## TiNbSn2As2 [P4mm, no. 99], biaxial ε∥ = +1.5%, (001) plane
HSE06 hybrid DFT results
theoretical band gap: 0.0 eV